formula	space group	case	theory	longest distance from S to its first shell of neighbours [Å]	strain normal to the (001) plane [%]
Cu2ZnSiS4	Pc	-4.5% biaxial strain in the (001) plane	DFT-HSE06	2.411	4.904